First-principles data

Within DFT (r2SCAN), Sc13Sn2 in P-1 is found to have a N(E_F) of 1.05 per eV per atom.

Within PBEsol+D3(BJ)-ATM, ScInS₂ in P6₃/mmc (-3% biaxial strain parallel to (0001)) is found to have a lowest zone-center optical phonon frequency (negative if imaginary) of 40.40 cm-1.